Simulation summary

CrFe$_{2}$Ir$_{9}$ (space group P$\bar{3}$m1) was studied in PBEsol+SOC (remark: doubtful: it includes the strain energy of another functional's geometry), where its energy of mixing from FeIr3 and CrIr3 in the Pm-3m structure equals -3.462 meV/atom.